We ran r2SCAN+U on monoclinic Bi1 Fe1 O6 Pb2 (C2/m, #12) and found that its energy above hull is 90 meV/atom, its density is 9.52 g/cm³ and its formation energy with spin-orbit coupling is -1.168 eV/atom.

We ran r2SCAN+rVV10 on monoclinic C1 Cl6 Cs1 Gd3 (C2/m, #12) and found that its energy above hull is 0.0 meV/atom, its cohesive energy is 4.93 eV/atom and its density is 4.73 g/cm³.

When Na2PbMgO4 (P2/m) is calculated with r²SCAN, the energy above hull is 32 meV/atom, the cohesive energy is 4.09 eV/atom, the density is 5.88 g/cm³ and the formation energy with spin-orbit coupling is -1.803 eV/atom.

When FrAmI3 (Cmcm) is calculated with r2SCAN+rVV10, the energy above hull is 4 meV/atom, the density is 6.11 g/cm³ and the formation energy with spin-orbit coupling is -1.626 eV/atom.